Computed values

Cs3TbEr2S6 in C2/m, No. 12 was studied in HSE06 (remark: 4f levels left out), where its computed electronic band gap equals 2.99 eV.
FeCoNi2 in P4/mmm, No. 123 was studied in HSE06, where its computed electronic band gap equals 0.00 eV.
Within HSE06, Rb2RuF6 in P-3m1 is found to have a computed electronic band gap of 2.49 eV.
Within HSE06, MgAsSe3 in R-3, No. 148 is found to have a computed electronic band gap of 2.32 eV.
Within r²SCAN+rVV10, Pb2Te3 in C2/c is found to have a computed electronic band gap of 0.59 eV.
Within HSE06, ordered Mg0.8Zn0.2O in I4/mmm, No. 139 (at 3 GPa) is found to have a computed electronic band gap of 4.75 eV.
V2Re in P-3m1, No. 164 was studied in r2SCAN, where its computed electronic band gap equals 0.00 eV.
chalcopyrite zinc germanium arsenide was studied in HSE06, where its computed electronic band gap equals 1.12 eV. In the lab, ZnGeAs2 (I-42d) shows a band gap of 1.15 eV.